Calculated properties

GAM run on RbTlSc2Te4 in P-6m2 finished: C13 = 16.15 GPa, C33 = 50.03 GPa, C44 = 13.68 GPa, Poisson's ratio (Voigt–Reuss–Hill average) = 0.269, v_L (polycrystal) = 3.002 km/s, v_t (polycrystal) = 1.688 km/s
DFT (PBEsol) run on CsK2Br3 in P-3m1 finished: C13 = 11.45 GPa, C33 = 20.57 GPa, C44 = 11.31 GPa, Poisson's ratio (Voigt–Reuss–Hill average) = 0.285, v_L (polycrystal) = 2.704 km/s, v_t (polycrystal) = 1.483 km/s
hybrid DFT (HSE06) run on CaCu2In in R-3m finished: C13 = 18.58 GPa, C33 = 45.09 GPa, C44 = 18.10 GPa, Poisson's ratio (Voigt–Reuss–Hill average) = 0.260, v_L (polycrystal) = 3.835 km/s, v_t (polycrystal) = 2.184 km/s
BLYP run on KCdCl2Br in P4/mmm finished: C13 = 14.42 GPa, C33 = 42.86 GPa, C44 = 7.35 GPa, Poisson's ratio (Voigt–Reuss–Hill average) = 0.320, v_L (polycrystal) = 3.544 km/s, v_t (polycrystal) = 1.822 km/s
DFT (PBEsol) run on Hf2AlC in R-3m finished: C13 = 73.19 GPa, C33 = 249.3 GPa, C44 = 89.34 GPa, Poisson's ratio (Voigt–Reuss–Hill average) = 0.215, v_L (polycrystal) = 5.172 km/s, v_t (polycrystal) = 3.117 km/s
DFT (r2SCAN) run on ZrGe2O6 in P-31m finished: C13 = 156.5 GPa, C33 = 324.5 GPa, C44 = 149.8 GPa, Poisson's ratio (Voigt–Reuss–Hill average) = 0.273, v_L (polycrystal) = 8.302 km/s, v_t (polycrystal) = 4.641 km/s
hybrid DFT (HSE06) run on NiPtPb2 in P-3m1 finished: C13 = 75.03 GPa, C33 = 200.2 GPa, C44 = 50.08 GPa, Poisson's ratio (Voigt–Reuss–Hill average) = 0.336, v_L (polycrystal) = 3.392 km/s, v_t (polycrystal) = 1.685 km/s
DFT (PBEsol) run on VIr in P4/mmm, lattice fixed to that of VCu finished: C13 = 339.3 GPa, C33 = 539.5 GPa, C44 = 167.8 GPa, Poisson's ratio (Voigt–Reuss–Hill average) = 0.372, v_L (polycrystal) = 6.272 km/s, v_t (polycrystal) = 2.832 km/s
DFT (PBEsol) run on FeGeF6 in R-3 finished: C13 = 26.30 GPa, C33 = 87.49 GPa, C44 = 44.51 GPa, highest spin magnetic moment among all atomic sites = 3.541 Bohr magnetons, Poisson's ratio (Voigt–Reuss–Hill average) = 0.151, v_L (polycrystal) = 3.964 km/s
hybrid DFT (HSE06) run on LiCdBN2 in I-4m2 finished: C13 = 69.72 GPa, C33 = 155.1 GPa, C44 = 12.05 GPa, Poisson's ratio (Voigt–Reuss–Hill average) = 0.380, v_L (polycrystal) = 5.585 km/s, v_t (polycrystal) = 2.460 km/s
DFT (PBEsol) run on Zr2AuCd in P4mm finished: C13 = 102.7 GPa, C33 = 143.7 GPa, C44 = 69.81 GPa, direction-averaged ω_p = 3.567 eV, in-plane Drude plasma frequency = 4.052 eV, c-axis unscreened plasma energy = 2.307 eV
DFT (r2SCAN) run on BeNa2GeO4 in I-4 finished: C13 = 72.99 GPa, C33 = 90.08 GPa, C44 = 70.03 GPa, Poisson's ratio (Voigt–Reuss–Hill average) = 0.283, v_L (polycrystal) = 6.537 km/s, v_t (polycrystal) = 3.594 km/s
rVV10 run on AlBiCl6 in P312 finished: C13 = 2.69 GPa, C33 = 22.67 GPa, C44 = 2.02 GPa, Poisson's ratio (Voigt–Reuss–Hill average) = 0.344
DFT (PBEsol) run on RbMg4Sb3 in P4/mmm finished: C13 = 10.01 GPa, C33 = 33.48 GPa, C44 = 6.41 GPa, Poisson's ratio (Voigt–Reuss–Hill average) = 0.271, v_L (polycrystal) = 3.258 km/s, v_t (polycrystal) = 1.825 km/s